Simulation summary

Task: estimate the r2SCAN+rVV10 result for amorphous Ge–Te–Se (5 at.% Ge, 66 at.% Te and 29 at.% Se) (remark: a learned potential made the glass; this method failed its lab check; its conductivities tend to be low).
Answer: 600 K thermal conductivity by the Allen-Feldman (AF) method 0.138 W/mK

Task: estimate the GGA-PBEsol result for orthorhombic Ba3Sr5Mg in Imm2, #44 (biaxially strained by -0.75% in the (010) plane).
Answer: average volume per atom 49.2 Å³/atom

Q: What does r²SCAN give for tetragonal HfTiIn2 in P4/mmm, #123?
A: The abs(C_Q) for Ti is 17.3 MHz, the position of the highest-frequency peak in the titanium NQR spectrum is 3.68 MHz, the principal EFG component V_zz at the In site is -13.4 ×10²¹ V/m², the EFG asymmetry parameter η at the In site is 0.07, the abs(C_Q) for In is 250 MHz and the position of the highest-frequency peak in the indium NQR spectrum is 41.6 MHz.

Task: estimate the HSE result for Zn2SiSe4 in I-42m.
Answer: high-frequency dielectric constant 5.88, n 2.42, optical anisotropy Δn 0.026, sub-gap reflectivity R 0.173 and α_e 24.8 Å³ per formula unit

Task: estimate the r²SCAN result for Tl2PaTaO6 in Fm-3m.
Answer: electron band mass 8.60 m₀

Task: estimate the r2SCAN+rVV10 result for trigonal Bi8NiGe7Se20 in P3m1, #156.
Answer: ρ 6.85 g/cm^3, E_compound − E_competing phases 58 meV/atom and cohesive energy E_c 3.30 eV atom⁻¹

Q: What does r2SCAN with HSE06 band edges give for an Al-on-Sc antisite defect (Al(Sc)) in monoclinic La2ScAlO6 in P21/c, #14 (at the chemical potential limit most favorable to the defect)?
A: The defect formation energy of the +2 charge state for E_F at the valence band edge is -0.65 eV.

Q: What does r²SCAN give for orthorhombic zinc tellurite in Pbca, #61?
A: The principal EFG component V_zz at the Zn site is -3.45 ×10²¹ V/m², the EFG asymmetry parameter η at the Zn site is 0.73, the abs(C_Q) for Zn is 10.2 MHz, the position of the highest-frequency peak in the zinc NQR spectrum is 2.81 MHz, the principal EFG component V_zz at the Te site is -46.4 ×10²¹ V/m² and the EFG asymmetry parameter η at the Te site is 0.12.

Q: What does r²SCAN give for ZnWO4 in P21/c?
A: The second-order elastic constant C11 is 258 GPa, the second-order elastic constant C12 is 130 GPa, the second-order elastic constant C13 is 136 GPa, the second-order elastic constant C22 is 236 GPa, the second-order elastic constant C23 is 170 GPa and the second-order elastic constant C33 is 329 GPa.

Task: estimate the r²SCAN result for trigonal Ca2Mg(CO3)3 in P31c, #159.
Answer: shear modulus G 31.2 GPa, modulus of elasticity in tension 84.1 GPa, Poisson ratio (ν) 0.35, ρ 2.80 g/cm^3, incompressibility K 89.8 GPa and elastic anisotropy (universal index) 1.4

Q: What does r2SCAN with HSE06 band edges give for Mg substituting for Be (Mg(Be)) in tetragonal beryllia in P42/mnm, #136 (at the chemical potential limit most favorable to the defect)?
A: The defect formation energy of the 0 charge state for E_F at the valence band edge is 1.38 eV, the defect formation energy of the -1 charge state for E_F at the valence band edge is 10.31 eV and the defect formation energy of the -2 charge state for E_F at the valence band edge is 18.80 eV.

Q: What does r²SCAN give for monoclinic CdTi(PO4)2 in C2/m, #12?
A: The principal EFG component V_zz at the Cd site is -16.3 ×10²¹ V/m², the EFG asymmetry parameter η at the Cd site is 0.51, the principal EFG component V_zz at the Ti site is -5.63 ×10²¹ V/m², the EFG asymmetry parameter η at the Ti site is 0.19, the abs(C_Q) for Ti is 33.6 MHz and the position of the highest-frequency peak in the titanium NQR spectrum is 7.18 MHz.